First-principles data

crystal; symmetry; theory; remark; result
calcium arsenide Ca₃As₂; P-3m1; BEEF-vdW; doubtful: it relaxed to a cell whose proportions differ from the given one's by over 8%; "unit cell volume 146.8 Å³; number of atoms in the cell 5; volume per atom 29.35 Å³"
Si₉C; Cm; PET-OMAD-S (machine-learned potential); -; "volume of the conventional unit cell 352.8 Å³; number of atoms in the cell 20"
VSeTe; P-6m2; PBE+D3(BJ); -; "unit cell volume (6 atoms) 127.9 Å³; volume per atom 21.31 Å³"
ZrNb₃ intermetallic; Cmcm; r²SCAN; -; cell volume (Z = 4) 305.9 Å³
Ca₄P₂Te; R-3m; r2SCAN+rVV10; -; "cell volume (hexagonal axes, 21 atoms) 590.1 Å³; volume per atom 28.10 Å³"
sodium lithium iodide Na₄LiI₅; R-3m; HSE; -; "volume of the unit cell (hexagonal axes) 980.5 Å³; number of formula units Z 3; volume per atom 32.68 Å³"
ordered In₀.₅Ga₀.₅Se; P3m1; LDA; -; "cell volume V 203.3 Å³; number of atoms in the cell 8"
AgGa3As2Te2; P-4m2; PET-MAD-S 1.6 (machine-learned potential); -; volume of the unit cell (8 atoms) 212.9 Å³
zinc indium gallium oxide Zn₁₄InGa₃O₂₀; P2/m; GGA-PBEsol; -; "volume of the unit cell 439.7 Å³; number of formula units Z 1"
cesium lanthanum indium chloride CsLaIn₂Cl₆; R3; HSE; -; "cell volume V (hexagonal axes, Z = 3) 1180 Å³; volume per atom 39.34 Å³"
CeCuOS; P4/nmm; GGA-PBEsol; -; unit-cell volume (8 atoms) 122.6 Å³
barium iron oxide BaFe₂O₄; Fmmm; r²SCAN; -; volume of the conventional unit cell (28 atoms) 459.2 Å³
VC; P63/mmc; r²SCAN; -; "conventional cell volume 72.24 Å³; number of atoms in the cell 8"
ScInSb₂Se₆; Pm; rVV10; -; unit cell volume (10 atoms) 274.2 Å³
lanthanum indium hydride La₂InH₂; I4/mmm; r²SCAN; -; "volume of the unit cell (Z = 2) 214.7 Å³; volume per atom 21.47 Å³"
SnGe₆Pb; P3m1; AM05; -; unit-cell volume (Z = 1) 213.9 Å³